Within DFT (r2SCAN), Yb6Nb13C18 (ytterbium niobium carbide) (R-3) is found to have a net magnetic moment of 0.00 μB per formula unit.
Within revPBE, CoZnO2 (cobalt zinc oxide) (Cm) is found to have a net magnetic moment of 0.00 μB per formula unit.
Within optB86b-vdW+U, EuCo2Si2 (europium cobalt silicide) (I4/mmm) is found to have a net magnetic moment of 7.05 μB per formula unit.
Within DFT (r2SCAN), the Ca-Ga-Al compound Ca5Ga2Al (I4/mcm) is found to have a net magnetic moment of 0.12 μB per formula unit.
Within DFT (r2SCAN), the Zr-Ni-Be compound ZrNi2Be (Pnma) is found to have a net magnetic moment of 0.00 μB per formula unit.
Within DFT (r2SCAN), YMnSi2 (yttrium manganese silicide) (Pnma) is found to have a net magnetic moment of 0.00 μB per formula unit.
Within HISS, MgMn3SeTe3 (C2) is found to have a net magnetic moment of 0.00 μB per formula unit.
AgCdBr3 (silver cadmium bromide) (R3c) was studied in DFT-PBEsol, where its net magnetic moment equals 0.00 μB per formula unit.
the Ti-Fe-Ga compound Ti2FeGa8 (P4/mmm) was studied in DFT (r2SCAN), where its net magnetic moment equals 0.00 μB per formula unit.
Within DFT (r2SCAN), Cu3MnCr4O12 (Im-3) is found to have a net magnetic moment of 0.00 μB per formula unit.
Co3Mn2RuO8 (cobalt manganese ruthenium oxide) (C2/m) was studied in PBE+U (remark: another spin order may be lower), where its net magnetic moment equals 7.0 μB per formula unit.
the Sr-Cd compound SrCd3 (P63/mmc) was studied in DFT (r2SCAN), where its net magnetic moment equals 0.00 μB per formula unit.
Within DFT (r2SCAN), the Nb-Pd-Sn compound Nb2PdSn2 (I4/mmm) is found to have a net magnetic moment of 0.00 μB per formula unit.
Ta2Mo4CrWN4 (I4mm) was studied in DFT (r2SCAN) (remark: another spin order may be lower), where its net magnetic moment equals 2.77 μB per formula unit.
Ca2Y2O5 (P-3m1) was studied in DFT (r2SCAN), where its net magnetic moment equals 0.00 μB per formula unit.
Co3Si4O10Cl2 (C2/m) was studied in r2SCAN+U+rVV10 (remark: the magnetic order is undecided), where its net magnetic moment equals 9.00 μB per formula unit.
Within BEEF-vdW, CoK2F2Br2 (C2/m) is found to have a net magnetic moment of 3.00 μB per formula unit.
EuOs3Si3 (I4/mmm) was studied in DFT (r2SCAN), where its net magnetic moment equals 6.50 μB per formula unit.
the Nb-Al compound NbAl4 (Cmcm) was studied in DFT (r2SCAN), where its net magnetic moment equals 0.00 μB per formula unit.
Li4SrN2 (lithium strontium nitride) (R-3m) was studied in DFT (r2SCAN), where its net magnetic moment equals 0.00 μB per formula unit.
Within r2SCANh, SbAsSe3 (P21/c) is found to have a net magnetic moment of 0.00 μB per formula unit.
Pd14InTe (P4/mmm) was studied in DFT (r2SCAN), where its net magnetic moment equals 0.00 μB per formula unit.
Within rSCAN, VWN2 (vanadium tungsten nitride) (P4/mmm) (remark: another spin order may be lower) is found to have a net magnetic moment of 1.41 μB per formula unit.
MgCu2GeSe4 (I-42m) was studied in r2SCAN+rVV10, where its net magnetic moment equals 0.00 μB per formula unit.